DFT results

At the DFT (r2SCAN) level, MgRh2Si2 in I4/mmm shows a V_zz(Si) of -1.46 ×10²¹ V/m² and a η of the EFG at Si of 0.00.